Computed values

compound & space group & method & remark & result \\
\hline
cubic double perovskite barium yttrium niobate & - & PW91 & - & unit cell volume (40 atoms) 614.3 Å³ \\
In2Ga2AlN5 & R3m & DFT-LDA & - & cell volume (hexagonal axes) 306.1 Å³; number of formula units Z 3; volume per atom 10.20 Å³ \\
HfRhPtAl & I-4m2 & optB86b-vdW & - & unit cell volume (Z = 2) 126.0 Å³; volume per atom 15.75 Å³ \\
Ta$_{2}$O$_{5}$ (ditantalum pentoxide) & #59 & MACE-MPA-0 (machine-learned potential) & doubtful & conventional cell volume (Z = 2) 198.8 Å³; volume per atom 14.20 Å³ \\
Si2H3ClF4 & R3m & optB86b-vdW & - & cell volume (hexagonal axes) 566.1 Å³; number of atoms in the cell 30 \\
Ga4VO8 & C2/m & r2SCAN+U & - & conventional cell volume (26 atoms) 286.0 Å³; volume per atom 11.00 Å³ \\
Mg$_{4}$Ir$_{2}$GeSi & #187 & DFT (PBEsol) & - & cell volume V (8 atoms) 134.5 Å³ \\
LiVS$_{2}$ (lithium vanadium disulfide) & #160 & r2SCAN meta-GGA & - & conventional cell volume (hexagonal axes, Z = 3) 179.9 Å³; volume per atom 14.99 Å³ \\
Nb$_{3}$VO$_{8}$ (niobium vanadium oxide) & #47 & DFT (PBEsol) & doubtful & cell volume V (12 atoms) 135.3 Å³ \\
Ca2LaMn2O7 & I4/mmm & r2SCAN+U & - & cell volume V (24 atoms) 283.4 Å³ \\
Cs$_{2}$SeF$_{2}$Cl$_{4}$ & #139 & r2SCAN+D3(BJ)-ATM & - & volume of the unit cell 508.0 Å³; number of atoms in the cell 18; volume per atom 28.22 Å³ \\
AgSn$_{3}$Se$_{4}$ (silver tin selenide) & #139 & r2SCAN+rVV10 & - & unit cell volume 395.5 Å³; number of atoms in the cell 16 \\
Mg-Ag-Ga compound Mg$_{2}$AgGa$_{2}$ & #12 & r2SCAN meta-GGA & - & unit cell volume (20 atoms) 376.8 Å³ \\
CuSeO$_{3}$ (cupric selenite) & #2 & LDA+U & not the ground state & unit cell volume 124.7 Å³; number of atoms in the cell 10; volume per atom 12.47 Å³ \\
HfZr$_{2}$TiO$_{8}$ (hafnium zirconium titanium oxide) & #35 & DFT (PBEsol) & - & volume of the conventional unit cell (24 atoms) 288.9 Å³ \\
HgPbTe2 & P-4m2 & PBE0 & - & unit-cell volume 165.9 Å³; number of atoms in the cell 4 \\
rock-salt TiN & Fm-3m & DFT (PBE) & - & cell volume V 76.88 Å³; number of formula units Z 4; volume per atom 9.610 Å³ \\
Ti3Zn2In & Cmmm & DFT-LDA & - & unit cell volume (12 atoms) 186.6 Å³; volume per atom 15.55 Å³ \\
RbRhTe2 & R-3m & r2SCAN+rVV10 & - & conventional cell volume (hexagonal axes, Z = 3) 347.0 Å³ \\
Ca$_{2}$P$_{2}$O$_{7}$ (dicalcium diphosphate) & #12 & r2SCAN meta-GGA & - & cell volume (Z = 2) 287.1 Å³; volume per atom 13.05 Å³ \\
wurtzite CdS & P63mc & AM05 & - & conventional cell volume (Z = 2) 99.81 Å³ \\
L1₀-ordered AgAu & - & r2SCAN+rVV10 & - & unit cell volume 34.23 Å³; number of atoms in the cell 2 \\
Li-Cu-In compound LiCuIn$_{2}$ & #216 & revPBE & - & unit cell volume 318.8 Å³; number of atoms in the cell 16 \\
YSc$_{2}$InC (yttrium scandium indium carbide) & #123 & optB86b-vdW & - & cell volume V 100.7 Å³; number of formula units Z 1; volume per atom 20.14 Å³ \\
Ra-Au compound Ra$_{4}$Au & #221 & r2SCAN meta-GGA & - & unit cell volume 309.5 Å³; number of atoms in the cell 5 \\
MgBe$_{2}$S$_{3}$ (magnesium beryllium sulfide) & #36 & HSE06 hybrid DFT & - & unit cell volume 400.6 Å³; number of formula units Z 4; volume per atom 16.69 Å³ \\
Sc-Ni-Rh-Zn compound Sc$_{4}$Ni$_{2}$RhZn & #166 & r2SCAN meta-GGA & - & unit cell volume (hexagonal axes) 397.7 Å³; number of atoms in the cell 24 \\
Heusler MgNi$_{2}$In & - & AM05 & - & unit-cell volume 226.9 Å³; number of formula units Z 4 \\
RbAlI4 & P42/nmc & optB86b-vdW & - & unit-cell volume (12 atoms) 573.5 Å³ \\
Cu$_{2}$PSe$_{4}$F & #139 & r2SCAN+rVV10 & - & unit-cell volume (32 atoms) 575.4 Å³; volume per atom 17.98 Å³ \\
SrCa$_{3}$P$_{2}$I$_{2}$ & #166 & r2SCAN meta-GGA & - & cell volume (hexagonal axes, 48 atoms) 1497 Å³; volume per atom 31.19 Å³ \\
Ba-Cu compound BaCu$_{2}$ & #141 & r2SCAN meta-GGA & - & cell volume (Z = 4) 292.9 Å³ \\